DFT results

Task: estimate the r2SCAN result for cubic Rb2KRhH6 (space group Fm-3m).
Answer: electron density of states mass 1.3 m_e, effective density of conduction states at 300 K 3.9e+19 per cm³, distance to the next conduction band 1.35 eV and distance to the next valence band 0.00 eV

Task: estimate the r2SCAN result for monoclinic Mg(BF4)2 (space group C2/m).
Answer: Frohlich coupling (hole) 11 and Frohlich coupling (electron) 2.7

Task: estimate the PBEsol+DMFT result for ZrTi5Ga2O2 (space group Amm2) (on the lattice of Hf5ZrGa2O2).
Answer: largest lasting moment of a d shell in the paramagnet 0.221 μB, largest instantaneous moment of a d shell 1.645 μB and mass enhancement of the quasiparticles 1.298

Q: What does r2SCAN give for monoclinic FeAsTe (space group P21/c)?
A: The distance to the next valence band is 0.00 eV.

Q: What does rVV10 give for monoclinic C14H18Ag2Cl4As2 (space group C2/m)?
A: The formation energy is -0.12 eV/atom.

Q: What does r2SCAN + SOC give for electrons in ilmenite-type CdGeO3?
A: The Seebeck coefficient at 600 K (doping 1e+18 per cm³) is -395 μV/K, the Seebeck coefficient at 600 K (doping 1e+19 per cm³) is -205 μV/K and the Seebeck coefficient at 600 K (doping 1e+20 per cm³) is -66 μV/K.

Task: estimate the r2SCAN+rVV10 result for trigonal CoNi8CuSn2 (space group P3m1).
Answer: density of states within about 0.4 eV of the Fermi level 0.855 states/eV per atom, spin polarisation near the Fermi level -39.88 % and largest spin moment on one atom 2.157 μB

Task: estimate the r2SCAN result for tetragonal ZrTi2Pt4Sb4 (space group I-42m).
Answer: elastic constant (C11) 185 GPa, elastic constant (C12) 106 GPa, elastic constant (C13) 103 GPa, elastic constant (C33) 174 GPa, elastic constant (C44) 58.0 GPa and elastic constant (C66) 66.7 GPa

Task: estimate the r2SCAN+rVV10 result for orthorhombic Fr2Ni3S4 (space group Fmmm).
Answer: electron effective mass 1.20 m_e

Q: What does r2SCAN give for tetragonal AgRuO4 (space group I41/a)?
A: The magnetic moment is 0.00 μB/atom.

Task: estimate the r2SCAN result for orthorhombic Sr2Ni3Ge5 (space group Ibam).
Answer: unscreened plasma energy of free electrons 3.62 eV, least unscreened plasma energy over polarisations 3.34 eV, lowest plasmon 14.63 eV, plasmonic quality −ε1/ε2 at 633 nm 0.31, sunlight absorbed by an opaque piece 41 % and daylight through a 10 nm film 37 %

Q: What does PBEsol give for a tetragonal TiNb(110) slab (space group P4/nmm) (9.2-Å-thick slab)?
A: The density of states within about 0.2 eV of the Fermi level is 1.660 states/eV per atom.

Q: What does optB86b-vdW+SOC give for orthorhombic ordered W0.5Mo0.5Pt (space group Cmmm)?
A: The density of states within about 0.2 eV of the Fermi level is 0.797 states/eV per atom.

Q: What does r2SCAN give for a hexagonal HfBe2(10-12) slab (space group P6/mmm)?
A: The surface energy is 2.47 J/m2.

Task: estimate the r2SCAN result for Sc3Pd2Si4 (space group C2/m).
Answer: shear modulus 59.6 GPa, Young's modulus 154 GPa, Poisson ratio 0.29, density 5.05 g/cm³, hydrostatic bulk modulus 123 GPa and universal anisotropy index 1.1

Task: estimate the r2SCAN result for tetragonal Sr2Cu4SnGe3 (space group P-4m2).
Answer: colour CIELAB (L*) 75, colour CIELAB (a*) 7, colour CIELAB (b*) 21 and colour CIELAB (C*) 22

Task: estimate the r2SCAN+rVV10 result for hexagonal TaMoSe2S2 (space group P-6m2).
Answer: bulk modulus 53 GPa

Task: estimate the a learned potential result for a-Si0.9Y0.1O1.49N0.31.
Answer: density 2.661 g/cm³, number density 71.933 atoms/nm³ and mean coordination of the cations 4.201

Task: estimate the r2SCAN result for Bi2O3 (space group I-43d).
Answer: magnetic moment 0.00 μB/atom

Task: estimate the r2SCAN with HSE06 band edges result for Sb vacancy in Ba2LaSbO6 (space group R-3) (in the growth that favours it most) (remark: further charges may be stable).
Answer: formation energy with Fermi level at valence band top (charge -3) 13.30 eV and formation energy with Fermi level at valence band top (charge -5) 18.53 eV

Task: estimate the r2SCAN+rVV10 with HSE06 band edges result for a bilayer with GaGeTe on top of GeBi2Te4.
Answer: electron barrier from the lower sheet into the upper 0.903 eV

Q: What does r2SCAN give for NiAs-type BaO (space group P63/mmc) (-0.8% biaxial strain in the (11-20) plane)?
A: The onset of strong absorption (10 per μm) is 4.122 eV, the reflectance at 589 nm is 13.39 %, the refractive index at 589 nm is 2.154, the extinction coefficient at 589 nm is 0.000, the refractive index at 193 nm is 2.279 and the extinction coefficient at 193 nm is 0.930.
Experimentally, unstrained BaO (Fm-3m) has a refractive index of 1.98 (at 589 nm, made by fusion).

Q: What does HSE06 give for Y2S3 (space group C2/c)?
A: The calculated band gap is 2.75 eV.
As measured, Y2S3 (monoclinic, P21/m) has a band gap of 2.58 eV.

Q: What does r2SCAN give for antiperovskite Ca3BiN?
A: The vibrational free energy (50 K) is 36 meV/atom, the vibrational free energy (100 K) is 32 meV/atom, the vibrational free energy (200 K) is 14 meV/atom, the vibrational free energy (298 K) is -14 meV/atom, the vibrational free energy (600 K) is -142 meV/atom and the vibrational free energy (1000 K) is -371 meV/atom.

Task: estimate the r2SCAN result for hexagonal ScOsGe (space group P-62m).
Answer: unscreened plasma energy of free electrons 2.64 eV, least unscreened plasma energy over polarisations 0.86 eV, lowest plasmon 19.69 eV, sunlight absorbed by an opaque piece 49 %, daylight through a 10 nm film 22 % and width of hyperbolic range 0.29 eV

Q: What does r2SCAN give for triclinic Fr2Bi2O5 (space group P1)?
A: The mean Bader charge (Fr) is 0.88 e, the mean Bader charge (Bi) is 2.11 e and the mean Bader charge (O) is -1.19 e.

Q: What does PET-OMat-S (machine-learned potential) give for LaInSe2 (space group Pmn21)?
A: The lowest optical phonon at the zone centre (negative if imaginary) is 40.57 cm⁻¹.

Q: What does r2SCAN+rVV10 with HSE06 band edges give for a copper-on-titanium antisite in triclinic CuTiPSe5 (space group P-1) (lattice site 2i, frac. coords [0.23, 0.5, 0.5]) (remark: further charges may be stable)?
A: The zero phonon line (hole capture at charge -2) is 0.72 eV, the relaxation energy (hole capture at charge -2) is 0.14 eV, the mean phonon energy (hole capture at charge -2) is 19 meV, the lower bound on the Huang Rhys factor (hole capture at charge -2) is 7.4, the classical barrier to nonradiative capture (hole capture at charge -2) is 0.60 eV and the emission peak if radiative (hole capture at charge -2) is 0.58 eV.

Q: What does r2SCAN give for tetragonal Rb4CuCd3F12 (space group I4/mmm)?
A: The energy above hull is 17 meV/atom, the cohesive energy is 3.64 eV/atom and the density is 4.93 g/cm³.

Task: estimate the r2SCAN result for hexagonal Sc2HfGa6 (space group P6/mmm).
Answer: mean Bader charge (Sc) 1.40 e, mean Bader charge (Hf) 1.29 e and mean Bader charge (Ga) -0.68 e

Q: What does r2SCAN give for trigonal Tl2Ba3PuO9 (space group P-3m1)?
A: The hole mass (in the ab plane) is 3.7 m_e.

Q: What does r2SCAN give for ZnS (space group P3m1)?
A: The rms displacement at 298 K (Zn, c) is 0.103 Å, the rms displacement at 298 K (Zn, perpendicular to c) is 0.102 Å, the rms displacement at 298 K (S, c) is 0.090 Å and the rms displacement at 298 K (S, perpendicular to c) is 0.090 Å.